When LuVN2 [#166] is calculated with PBEsol+DMFT at 600 K, the DMFT magnetic-ion character of the band-edge states (lesser of the two edge values, 0 if there is no gap or a broad band defines it) is 0.00 %.
When CoNi [#166] is calculated with PBEsol+DMFT at 600 K with a fixed double counting, the DMFT magnetic-ion character of the band-edge states (lesser of the two edge values, 0 if there is no gap or a broad band defines it) is 0.00 % and the DMFT lasting moment m averaged over the Co sites is 0.89 Bohr magnetons.
We ran PBEsol+DMFT at 600 K with a fixed double counting on K2Ti5Te8 [#6] (double counting: fixed, bands: pbesol, kelvin: 600) and found that its DMFT magnetic-ion character of the band-edge states (lesser of the two edge values, 0 if there is no gap or a broad band defines it) is 0.00 %.
We ran PBEsol+DMFT at 600 K on Ti6SiN4 [#63] and found that its DMFT magnetic-ion character of the band-edge states (lesser of the two edge values, 0 if there is no gap or a broad band defines it) is 0.00 %.
We ran r2SCAN+DMFT at 600 K with a fixed double counting on Mn3FeGe2 [#38] (double counting: fixed, bands: r2scan, kelvin: 600) and found that its DMFT magnetic-ion character of the band-edge states (lesser of the two edge values, 0 if there is no gap or a broad band defines it) is 0.00 %.
We ran PBEsol+DMFT at 600 K with a fixed double counting on CaCrC [#194] (double counting: fixed, bands: pbesol, kelvin: 600) and found that its DMFT magnetic-ion character of the band-edge states (lesser of the two edge values, 0 if there is no gap or a broad band defines it) is 0.00 %.
We ran PBEsol+DMFT at 600 K with a fixed double counting on Ta15CrC16 [Im-3m] (double counting: fixed, bands: pbesol, kelvin: 600) and found that its DMFT magnetic-ion character of the band-edge states (lesser of the two edge values, 0 if there is no gap or a broad band defines it) is 0.00 %.
When Cr2Th3N6 [#139] (j: 1.0, double counting: following, bands: r2scan, kelvin: 600) is calculated with r2SCAN+DMFT at 600 K with J = 1 eV, the DMFT magnetic-ion character of the band-edge states (lesser of the two edge values, 0 if there is no gap or a broad band defines it) is 0.00 %.
When Mn3SiB [#221] is calculated with PBEsol+DMFT at 600 K with a fixed double counting, the DMFT magnetic-ion character of the band-edge states (lesser of the two edge values, 0 if there is no gap or a broad band defines it) is 0.00 %.
We ran PBEsol+DMFT at 600 K on BaSrMo2O6 [Fm-3m] and found that its DMFT magnetic-ion character of the band-edge states (lesser of the two edge values, 0 if there is no gap or a broad band defines it) is 0.00 %.
We ran PBEsol+DMFT at 600 K on Li3La2V4O12 [#65] (double counting: following, bands: pbesol, kelvin: 600) and found that its DMFT magnetic-ion character of the band-edge states (lesser of the two edge values, 0 if there is no gap or a broad band defines it) is 0.00 %.
We ran r2SCAN+DMFT at 600 K with a fixed double counting on LuFe6Sn6 [#191] and found that its DMFT magnetic-ion character of the band-edge states (lesser of the two edge values, 0 if there is no gap or a broad band defines it) is 0.00 %.
We ran r2SCAN+DMFT at 600 K with U = 3.4 eV on K3BaNb4O12 [#229] (u: 3.4, double counting: following, bands: r2scan, kelvin: 600) and found that its DMFT magnetic-ion character of the band-edge states (lesser of the two edge values, 0 if there is no gap or a broad band defines it) is 0.00 %.
When Mn2FeB2 [P4/mbm] is calculated with PBEsol+DMFT at 600 K with a fixed double counting, the DMFT magnetic-ion character of the band-edge states (lesser of the two edge values, 0 if there is no gap or a broad band defines it) is 0.00 %.
We ran r2SCAN+DMFT at 600 K on Cs2Mn3S4 [#72] and found that its DMFT magnetic-ion character of the band-edge states (lesser of the two edge values, 0 if there is no gap or a broad band defines it) is 42 %.
When VCo3Be2 [Cmcm] (double counting: fixed, bands: r2scan, kelvin: 600) is calculated with r2SCAN+DMFT at 600 K with a fixed double counting, the DMFT magnetic-ion character of the band-edge states (lesser of the two edge values, 0 if there is no gap or a broad band defines it) is 0.00 %.
We ran PBEsol+DMFT at 600 K with a fixed double counting on V14Mn11C10 [#87] (double counting: fixed, bands: pbesol, kelvin: 600) and found that its DMFT magnetic-ion character of the band-edge states (lesser of the two edge values, 0 if there is no gap or a broad band defines it) is 0.00 %.
When Nb3Co3C [#227] (u: 4.3, double counting: fixed, bands: pbesol, kelvin: 600) is calculated with PBEsol+DMFT at 600 K with U = 4.3 eV and a fixed double counting, the DMFT magnetic-ion character of the band-edge states (lesser of the two edge values, 0 if there is no gap or a broad band defines it) is 0.00 %.
When Na6CaTi7Te14 [#147] (double counting: fixed, bands: r2scan, kelvin: 600) is calculated with r2SCAN+DMFT at 600 K with a fixed double counting, the DMFT magnetic-ion character of the band-edge states (lesser of the two edge values, 0 if there is no gap or a broad band defines it) is 0.00 %.
We ran PBEsol+DMFT at 600 K on Cu2Mg3O5 [#5] and found that its DMFT magnetic-ion character of the band-edge states (lesser of the two edge values, 0 if there is no gap or a broad band defines it) is 58 %.
We ran PBEsol+DMFT at 600 K with a fixed double counting on Ta3Co3C [#227] and found that its DMFT magnetic-ion character of the band-edge states (lesser of the two edge values, 0 if there is no gap or a broad band defines it) is 0.00 %.
We ran r2SCAN+DMFT at 600 K with a fixed double counting on Ni2Pd4Cu3 [#139] (double counting: fixed, bands: r2scan, kelvin: 600) and found that its DMFT magnetic-ion character of the band-edge states (lesser of the two edge values, 0 if there is no gap or a broad band defines it) is 0.00 %.
When GaTi3N2 [P63/mmc] is calculated with PBEsol+DMFT at 600 K, the DMFT magnetic-ion character of the band-edge states (lesser of the two edge values, 0 if there is no gap or a broad band defines it) is 0.00 %.
When Co3RhIn4 [#229] (double counting: fixed, bands: r2scan, kelvin: 600) is calculated with r2SCAN+DMFT at 600 K with a fixed double counting, the DMFT magnetic-ion character of the band-edge states (lesser of the two edge values, 0 if there is no gap or a broad band defines it) is 0.00 %.
We ran PBEsol+DMFT at 600 K with a fixed double counting on Mn2PdGa8 [#123] (double counting: fixed, bands: pbesol, kelvin: 600) and found that its DMFT magnetic-ion character of the band-edge states (lesser of the two edge values, 0 if there is no gap or a broad band defines it) is 0.00 %.
When MgTi4N5 [#71] is calculated with r2SCAN+DMFT at 600 K, the DMFT magnetic-ion character of the band-edge states (lesser of the two edge values, 0 if there is no gap or a broad band defines it) is 0.00 %.
We ran PBEsol+DMFT at 600 K with a fixed double counting on spinel MnCr2S4 and found that its DMFT magnetic-ion character of the band-edge states (lesser of the two edge values, 0 if there is no gap or a broad band defines it) is 37 %.
We ran r2SCAN+DMFT at 600 K with U = 6.6 eV and a fixed double counting on FeB [#63] (u: 6.6, double counting: fixed, bands: r2scan, kelvin: 600) and found that its DMFT magnetic-ion character of the band-edge states (lesser of the two edge values, 0 if there is no gap or a broad band defines it) is 0.00 %.
We ran r2SCAN+DMFT at 600 K with a fixed double counting on TaMn2B4 [#71] (double counting: fixed, bands: r2scan, kelvin: 600) and found that its DMFT magnetic-ion character of the band-edge states (lesser of the two edge values, 0 if there is no gap or a broad band defines it) is 0.00 %.
We ran r2SCAN+DMFT at 600 K with a fixed double counting on Mo3Mn3B8 [Pmm2] and found that its DMFT magnetic-ion character of the band-edge states (lesser of the two edge values, 0 if there is no gap or a broad band defines it) is 0.00 % and its DMFT lasting moment m averaged over the Mn sites is 1.50 Bohr magnetons.
When Fe4AlSi3 [#146] (double counting: fixed, bands: r2scan, kelvin: 600) is calculated with r2SCAN+DMFT at 600 K with a fixed double counting, the DMFT magnetic-ion character of the band-edge states (lesser of the two edge values, 0 if there is no gap or a broad band defines it) is 0.00 %.
We ran PBEsol+DMFT at 600 K with U = 8.6 eV on CuSiO3 [#51] (u: 8.6, double counting: following, bands: pbesol, kelvin: 600) and found that its DMFT magnetic-ion character of the band-edge states (lesser of the two edge values, 0 if there is no gap or a broad band defines it) is 54 %.